DFT results

According to DFT (r2SCAN), ordered Mg0.4Zn0.6O in Cm has a unit cell volume (20 atoms) of 236.6 Å³.
According to DFT (r2SCAN), Au2AgSb in P4/mmm has a unit cell volume of 78.24 Å³ and a number of atoms in the cell of 4.
According to MACE-MPA-0 (machine-learned potential), antiperovskite Sc3InN in Pm-3m has a unit cell volume of 89.65 Å³ and a number of atoms in the cell of 5.
At the DFT (r2SCAN) level, La2Bi2O7 in Fd-3m shows a unit cell volume (Z = 8) of 1395 Å³ and a volume per atom of 15.85 Å³.
At the PET-OMAD-S (machine-learned potential) level, WB2 in R-3m shows a unit cell volume (hexagonal axes, 9 atoms) of 84.73 Å³ and a volume per atom of 9.415 Å³.
According to DFT (r2SCAN), copper(I) tetracyanoborate in P-43m has a unit cell volume (10 atoms) of 156.3 Å³ and a volume per atom of 15.63 Å³.
According to PET-OMat-S (machine-learned potential), iron monosilicide in Fm-3m (remark: not the ground state) has a unit cell volume of 102.5 Å³ and a number of formula units Z of 4.
At the PET-MAD-S 1.6 (machine-learned potential) level, LiZrIn6 in P4/mmm shows a unit cell volume of 178.0 Å³ and a number of formula units Z of 1.
At the vdW-DF3-opt2 level, HgZn2Te3 in Imm2 shows a unit cell volume of 369.4 Å³, a number of formula units Z of 2 and a volume per atom of 30.79 Å³.
At the DFT-PBEsol level, VSn3O8 in Immm shows a unit cell volume of 278.5 Å³ and a number of atoms in the cell of 24.
At the SevenNet-l3i5+D3(BJ) (machine-learned potential) level, WSSe in P-6m2 shows a unit cell volume (6 atoms) of 110.9 Å³ and a volume per atom of 18.48 Å³.
According to DFT (r2SCAN), Lu5C2Cl9 in P-1 has a unit cell volume of 687.0 Å³ and a number of formula units Z of 2.
According to DFT (r2SCAN), tellurium dioxide in Pna21 has a unit cell volume (24 atoms) of 401.5 Å³.
According to DFT (LDA), TaNi2 in P6/mmm has a unit cell volume (3 atoms) of 37.01 Å³.
According to DFT (r2SCAN), KRbAuBr3Cl in Pm has a unit cell volume (Z = 1) of 243.3 Å³.
At the DFT (r2SCAN) level, TbCo2In in Pmma shows a unit cell volume of 145.2 Å³, a number of formula units Z of 2 and a volume per atom of 18.15 Å³.
According to DFT (r2SCAN), Sc4AsS2 in Cmcm has a unit cell volume of 537.3 Å³ and a number of atoms in the cell of 28.
According to DFT (r2SCAN), Zr3MnC in P4/nmm has a unit cell volume of 176.7 Å³ and a number of atoms in the cell of 10.
At the MACE-MPA-0 (machine-learned potential) level, B20 RhGe in P213 shows a unit cell volume (Z = 4) of 120.4 Å³ and a volume per atom of 15.04 Å³.
According to PET-MAD-S 1.6 (machine-learned potential), AlInGa4P4As2 in Cm has a unit cell volume (24 atoms) of 526.3 Å³.
According to DFT-PBEsol, ScZn2SbS5O in P1 has a unit cell volume (Z = 1) of 183.0 Å³ and a volume per atom of 18.30 Å³.
At the PET-MAD-S 1.6+D3(BJ) (machine-learned potential) level, 3R-molybdenum diselenide shows a unit cell volume (hexagonal axes, 9 atoms) of 185.1 Å³.
According to DFT-PBEsol, ordered In0.25Al0.75P in I-42m has a unit cell volume (16 atoms) of 344.6 Å³.
At the PET-OMat-S (machine-learned potential) level, Cs4La4Bi4SeS in Cmmm shows a unit cell volume of 1281 Å³ and a number of formula units Z of 2.
According to hybrid DFT (HSE06), SrMnGa3 in Pm-3m has a unit cell volume of 111.3 Å³ and a number of formula units Z of 1.
According to vdW-DF3-opt2, VRh3 in Pm-3m has a unit cell volume of 53.89 Å³ and a number of atoms in the cell of 4.
According to DFT (r2SCAN), FeCo2NiN in P4/mmm has a unit cell volume (5 atoms) of 51.60 Å³.
At the MACE-MPA-0 (machine-learned potential) level, D019 MoRh3 shows a unit cell volume of 114.2 Å³ and a number of atoms in the cell of 8.
At the r2SCAN+rVV10 level, BaNiO2 in Cmcm shows a unit cell volume of 246.9 Å³ and a number of formula units Z of 4.
According to r2SCAN+D3(BJ), Pt3SeS5 in P3m1 has a unit cell volume of 170.6 Å³ and a number of atoms in the cell of 9.
At the r2SCAN+rVV10 level, PbFCl-type barium fluorobromide shows a unit cell volume (6 atoms) of 149.6 Å³.
According to vdW-DF3-opt2, LiI·H2O in Pmm2 has a unit cell volume (5 atoms) of 77.80 Å³.